Crystal & Space group & Case & Functional & Remark & Result \\
\hline
Zn$_{5}$RuNi$_{4}$ & Pmmm & - & DFT-r2SCAN & - & magnetic moment 0.00 μB per atom \\
MnMgKCl$_{5}$ & C2/c & - & r2SCAN+U+rVV10 shifted to the HSE06 gap & - & refractive index at 589 nm (along a) 1.67; refractive index at 589 nm (along b) 1.69; refractive index at 589 nm (perpendicular to the ab plane) 1.70 \\
Mg2Sn2As3P & C2 & - & HSE06 with spin–orbit coupling & - & undoped Seebeck coefficient (best conducting, 900 K) -442 μV/K; undoped Seebeck coefficient (second, 900 K) -542 μV/K; undoped Seebeck coefficient (third, 900 K) -596 μV/K \\
GaAu$_{2}$Ag$_{6}$ & C2/m & - & DFT-r2SCAN & - & interband ε2 (0.5 eV) 104; interband ε2 (0.75 eV) 34; interband ε2 (1 eV) 18; interband ε2 (1.25 eV) 19; interband ε2 (1.5 eV) 13; interband ε2 (2 eV) 7.4 \\
SrPbO2 & P-3m1 & - & DFT-PBEsol & - & hole mass (harmonic mean over directions) 0.727 m_e; shear modulus (Hill average) 27.27 GPa; Young's modulus (Hill average) 74.52 GPa; elastic constant C11 119.8 GPa; elastic constant C12 90.95 GPa \\
strontium trisulfide & Aea2 & Br at the S position, 8b site (0.14, 0.17, 0.64), under growth conditions most favorable to the defect & r2SCAN+rVV10 with HSE06 band edges & further charges may be stable & formation energy with Fermi level at valence band top (charge 0) 0.77 eV; formation energy with Fermi level at valence band top (charge -1) 1.09 eV \\
InAu$_{2}$Ba & Pnma & - & DFT-r2SCAN & - & absorption of a small sphere in water (400 to 700 nm) 22 μm²/μm³; absorption of a small sphere in water (700 to 1350 nm) 6.0 μm²/μm³ \\
TeCl3 & Cm & - & PET-MAD-S 1.6+D3(BJ) (machine-learned potential) & - & lowest optical phonon at the zone centre (negative if imaginary) 49.50 cm⁻¹ \\
D019 WIr3 & P63/mmc & -1.6% biaxial strain in the (11-20) plane & MACE-MPA-0 (machine-learned potential) & - & energy relative to the unstrained cell 20.25 meV/atom; mean in-plane stress, positive in tension -14.09 GPa \\
1T-hafnium diselenide & - & Al at the Hf position & DFT-HSE06 & - & transition level above valence band (0/-1) 0.01 eV; transition level below conduction band (0/-1) 1.16 eV \\
magnesium cyanamide & R-3m & native N interstitial & r2SCAN with HSE06 band edges & - & unpaired electrons (charge +1) 0.00; unpaired electrons (charge 0) 1; unpaired electrons (charge -1) 0.00; unpaired electrons (charge -3) 0.00 \\
Y$_{14}$Ge$_{4}$O$_{29}$F$_{5}$ & P1 & - & DFT-r2SCAN & - & volume 13.9 Å³ per atom \\